Simulation summary

tetragonal TiOF (P41212) | PBEsol | volume per atom 11.3 Å^3/atom
tetragonal Sr4As2O (I4/mmm), oxygen vacancy | HSE06 (remark: further charges may be stable) | transition level ε(+/2+) measured from the VBM 0.10 eV | transition level ε(+/2+) measured down from the CBM 1.73 eV | transition level ε(0/+) measured from the VBM 1.53 eV | donor ionization energy (0/+) 0.30 eV
HoCo2Si2 (I4/mmm), (001) surface, ending in half a plane of Ho over Si | r2SCAN | scalar surface stress ½ Tr f (positive if tensile) 0.9 N/m
Na2Ho2B2TeO10 (P21/c) | r2SCAN | average volume of sodium atoms by Bader partitioning 8.7 Å3 | average volume of holmium atoms by Bader partitioning 12.9 Å3 | average volume of boron atoms by Bader partitioning 1.5 Å3 | average volume of tellurium atoms by Bader partitioning 8.4 Å3 | average volume of oxygen atoms by Bader partitioning 14.8 Å3
Pd6InSb (P-6m2) | HSE06 | DOS within ~0.2 eV of EF 0.290 states/eV per atom
hexagonal Tb-Ir-In compound TbIrIn (P-62m) | r2SCAN | L* value 74 | CIELAB a* 4 | b* (CIELAB color) -4 | CIE 1976 a,b chroma 6
tetragonal Mg-Au compound Mg2Au3 (I4/mmm) | r2SCAN | theoretical band gap including spin-orbit coupling 0.00 eV
interface between Cr(110) and V-terminated V2AlC(0001) | r2SCAN+rVV10 | work of interfacial separation per unit area 5.06 J/m² | work of adhesion (capped at twice the metal surface energy) 5.06 J/m² | Young's contact angle 52.0 ° | interlayer distance at the interface 2.25 Å
CdBeTe2 (I-42d), Li on Cd's site | r2SCAN+rVV10 with HSE06 band edges | acceptor ionization energy (-/0) 0.06 eV | transition level ε(-/0) measured down from the CBM 2.68 eV
monoclinic Ca-Pt-Zn compound Ca2PtZn2 (C2/m) | r2SCAN | n(Pt 5d) per atom summed over filled states 9.5 | band center ε_5d − EF of occupied Pt states -3.23 eV | n(Zn 3d) per atom summed over filled states 10 | band center ε_3d − EF of occupied Zn states -7.39 eV
rhombohedral RbDyS2(10-14) contacted by cubic Ti2C(110) | r2SCAN+rVV10 with HSE06 band edges (remark: this method failed a lab check: a barrier's change between two metals on one substrate; 4f levels left out) | n-type barrier height 1.24 eV | p-type barrier height 1.90 eV
orthorhombic CuCr4VS8 (copper chromium vanadium sulfide) (Pmma), (110) slab | r2SCAN | surface formation energy 0.72 J/m²
cubic CrGe (chromium germanide) (P213) | r2SCAN | average Cr Bader charge 0.62 e | average Ge Bader charge -0.62 e
monoclinic Rb2Pb3Br8 (rubidium lead bromide) (C2/m) | r2SCAN+rVV10 | convex hull distance ΔE_hull 57 meV atom⁻¹ | atomization energy per atom 3.07 eV per atom | crystal density 4.51 g/cm³ | formation energy with SOC -1.252 eV per atom
CrAsTe (Pca21) | r2SCAN | Pugh ratio (K/G) 1.41 | longitudinal sound velocity 4.79 km s⁻¹ | vt 2.89 km s⁻¹ | mean sound velocity vm 3.20 km s⁻¹ | Debye temperature 341 K | lower limit of lattice thermal conductivity 0.75 W/m·K
monoclinic Cs4H2BrCl (P2/m) | r2SCAN+rVV10 | shortest Cs–H bond length 3.18 Å | shortest Cs–Cl bond length 3.46 Å | shortest Cs–Br bond length 3.53 Å
trigonal Bi4GeSe7 (P-3m1) | HSE06+SOC | S (undoped, τ ∝ 1/DOS, 300 K) -216 uV/K | S (undoped, τ ∝ 1/DOS, 600 K) -170 uV/K | S (undoped, τ ∝ 1/DOS, 900 K) -140 uV/K
hexagonal Ca-Rh-Ga compound CaRh4Ga6 (P-6m2) | r2SCAN | C_abs/V of a small sphere in water (400–700 nm) 18 μm²/μm³ | C_abs/V of a small sphere in water (700–1350 nm) 3.8 μm²/μm³
orthorhombic Ag2AcBS4 (I222) | r2SCAN | frequency of the lowest Γ-point optical mode (negative values denote imaginary frequencies) 14.14 cm^-1
Sr2Bi2S5 (P-3m1) | r2SCAN+rVV10 | energy offset between the first and second valence bands 0.74 eV
trigonal MnPd2O6 (manganese palladium oxide) (P-31m) | r2SCAN+rVV10 and HSE06 | static k value 12.8
triclinic MgMoO4·H2O (P-1), nitrogen-on-oxygen substitution, atomic position 2i: 0.41, 0.03, 0.22 | HSE06 | transition level ε(-/+) measured from the VBM 3.01 eV | transition level ε(-/+) measured down from the CBM 2.69 eV
tetragonal Mg2HgZnSe4 (magnesium mercury zinc selenide) (I-42m) | r2SCAN+rVV10 | one-dimensional r.m.s. amplitude of vibration of magnesium atoms at 298 K 0.127 Å | one-dimensional r.m.s. amplitude of vibration of mercury atoms at 298 K 0.160 Å | one-dimensional r.m.s. amplitude of vibration of zinc atoms at 298 K 0.127 Å | one-dimensional r.m.s. amplitude of vibration of selenium atoms at 298 K 0.117 Å
monoclinic Ba2Cu2ZrSe5 (barium copper zirconium selenide) (C2/m) | r2SCAN+rVV10 | C11 77.4 GPa | C12 39.6 GPa | C13 41.8 GPa | C22 112 GPa | C23 23.6 GPa | C33 85.0 GPa